First-principles data

We ran r2SCAN on SrCaAgSi3 (space group Fmmm) and found that its unsigned quadrupole coupling constant (QCC) of Ca is 0.172 MHz, its highest NQR transition frequency for Ca is 0.037 MHz, its principal component of the electric field gradient at the silver site is 15.3 ×10²¹ V/m² and its electric field gradient asymmetry η at the silver nucleus is 0.01. When Rh<sub>2</sub>Pd<sub>3</sub>Pt<sub>3</sub> (space group No. 21) is calculated with PBEsol, the lowest q = 0 optical phonon frequency ν<sub>opt</sub> (minus sign if imaginary) is 88.18 cm-1. We ran r2SCAN+U on Li<sub>5</sub>MoBr<sub>8</sub> (space group No. 65) and found that its mean atomic volume is 23.7 A^3/atom. We ran r2SCAN on Sc4V6C9 (space group C2/m) and found that its mean atomic volume is 10.6 A^3/atom. When Fe<sub>14</sub>O<sub>15</sub> (space group No. 2) is calculated with r2SCAN+U, the K<sub>0</sub> is 170 GPa. When C<sub>12</sub>H<sub>11</sub>N<sub>5</sub>O (space group No. 4) is calculated with r2SCAN+rVV10, the energy above the convex hull is 294 meV per atom, the cohesive energy E<sub>c</sub> is 4.99 eV per atom and the density is 1.45 g/cm^3. When FeV(P<sub>2</sub>O<sub>7</sub>)<sub>2</sub> (space group No. 1) is calculated with r2SCAN+U, the largest spin magnetic moment in an atom-centered sphere is 4.09 μB. We ran r2SCAN on YZr<sub>2</sub> (space group No. 63) and found that its stiffness matrix element C<sub>44</sub> is 32.3 GPa, its stiffness matrix element C<sub>55</sub> is 34.5 GPa and its stiffness matrix element C<sub>66</sub> is 40.1 GPa.